{"formula": "triclinic Hf3TiO8", "sg": "P-1", "case": "titanium monovacancy (V_Ti)", "xc": "r²SCAN with HSE06 band edges", "remark": "further charges may be stable", "300 K emission peak width (FWHM) for capture of a CBM electron by the -3 charge state [eV]": 0.72}
{"formula": "pyrope (Mg3Al2Si3O12)", "case": "cerium dopant on a magnesium site (Ce_Mg)", "xc": "r²SCAN with HSE06 band edges", "300 K emission peak width (FWHM) for capture of a CBM electron by the +2 charge state [eV]": 0.76}
{"formula": "orthorhombic Ca2Sb2O7", "sg": "Imma", "case": "antimony antisite on the calcium site (Sb_Ca), site 4a at 0 0 0", "xc": "r²SCAN with HSE06 band edges", "remark": "further charges may be stable", "300 K emission peak width (FWHM) for capture of a CBM electron by the +3 charge state [eV]": 0.64}
{"formula": "orthorhombic Ba2CaBi2", "sg": "Cmc2_1", "case": "cobalt dopant on a calcium site (Co_Ca)", "xc": "r²SCAN+rVV10 with HSE06 band edges", "luminescence band width at room temperature for capture of a hole by the defect with charge -1 [eV]": 0.25}
{"formula": "triclinic Ca5Ge3O11", "sg": "P-1", "case": "antimony dopant on a germanium site (Sb_Ge), site 2i at 0.21 0.21 0.02", "xc": "r²SCAN with HSE06 band edges", "luminescence band width at room temperature for capture of a hole by the defect with charge -1 [eV]": 0.69}
{"formula": "cubic Y2(CO3)3", "sg": "I2_13", "case": "nitrogen dopant on an oxygen site (N_O), site 24c at 0.0 0.37 0.27", "xc": "r²SCAN with HSE06 band edges", "300 K emission peak width (FWHM) for capture of a CBM electron by the 0 charge state [eV]": 0.91}
{"formula": "cubic La2O3", "sg": "Ia-3", "case": "zirconium dopant on a lanthanum site (Zr_La), site 8a at 0 0 0", "xc": "r²SCAN with HSE06 band edges", "luminescence band width at room temperature for capture of a hole by the defect with charge 0 [eV]": 0.55}
{"formula": "trigonal LiNbO3", "case": "titanium dopant on a niobium site (Ti_Nb)", "xc": "r²SCAN with HSE06 band edges", "remark": "further charges may be stable", "300 K emission peak width (FWHM) for capture of a CBM electron by the 0 charge state [eV]": 0.71}
{"formula": "Rb2SrThS4", "sg": "P2/m", "case": "Rb vacancy, site 1a at 0 0 0", "xc": "r²SCAN+rVV10 with HSE06 band edges", "remark": "further charges may be stable", "300 K emission peak width (FWHM) for capture of a CBM electron by the 0 charge state [eV]": 0.43}
{"formula": "BaCuSF", "sg": "P4/nmm", "case": "Mn on Cu's site", "xc": "r²SCAN with HSE06 band edges", "luminescence band width at room temperature for capture of a hole by the defect with charge 0 [eV]": 0.35}
{"formula": "orthorhombic CsNaTiO3", "sg": "Cmcm", "case": "oxygen monovacancy (V_O), site 8e at 0.29 0 0", "xc": "r²SCAN with HSE06 band edges", "remark": "further charges may be stable", "luminescence band width at room temperature for capture of a hole by the defect with charge +1 [eV]": 0.71}
{"formula": "orthorhombic Ba2BiInS5", "sg": "Cmc2_1", "case": "bismuth antisite on the barium site (Bi_Ba), site 4a at 0 0.11 0", "xc": "r²SCAN+rVV10 with HSE06 band edges", "luminescence band width at room temperature for capture of a hole by the defect with charge 0 [eV]": 0.36}